First-principles data

r2SCAN+rVV10 shifted to the HSE06 gap gives C26H6F4N4S4 (P-1) an efficiency of an ideal solar cell 0.5 μm thick by direct absorption of 20.3 %.
r²SCAN gives Ti4Co3Rh (R-3m) a site moments (Rh) of 0.25 μB.
r2SCAN+rVV10 with HSE06 band edges predicts that the H interstitial (H_i) in Mg2HgCdSe4 (I-42m) (optimal growth conditions for forming the defect) has a formation energy with Fermi level in mid gap of 1.24 eV.
HSE06 gives Sc6RuTe2 (P31m) a density of states within about 0.4 eV of the Fermi level of 0.683 states/eV per atom.
r²SCAN predicts that NiPdSb (P4/nmm) has a reflectance (450 nm) of 42 %, a reflectance (550 nm) of 47 %, a reflectance (633 nm) of 57 % and a reflectance (650 nm) of 58 %.
r2SCAN+rVV10 gives Ba2GeP2 (P21/c) a formation energy of -1.07 eV/atom.
r²SCAN gives Ir at infinite dilution in Nb3Cr3N (Fd-3m) (remark: it replaces Cr; with a chemical potential of 0.0 eV for the replaced atom) a heat of solution from its element of -1.52 eV.
r2SCAN with HSE06 band edges predicts that the O self-interstitial (O_i) in orthorhombic CaTiO3 (remark: By its imaginary polar vibration the perfect crystal would distort at 0 K, and these numbers are for the undistorted form) has a transition level above valence band (+2/+1) of 0.90 eV, a transition level below conduction band (+2/+1) of 3.02 eV, a transition level above valence band (+1/0) of 1.01 eV, a transition level below conduction band (+1/0) of 2.91 eV, a transition level above valence band (0/-2) of 2.62 eV and a transition level below conduction band (0/-2) of 1.30 eV.